First-principles data

With r2SCAN meta-GGA, we obtain for Sm₃MnGaS₇ (P6₃) a vibrational entropy S_vib at T = 50 K of 40 J/(mol K), a vibrational entropy S_vib at T = 100 K of 122 J/(mol K), a vibrational entropy S_vib at T = 200 K of 271 J/(mol K), a vibrational entropy S_vib at T = 298 K of 376 J/(mol K), a vibrational entropy S_vib at T = 600 K of 576 J/(mol K) and a vibrational entropy S_vib at T = 1000 K of 727 J/(mol K).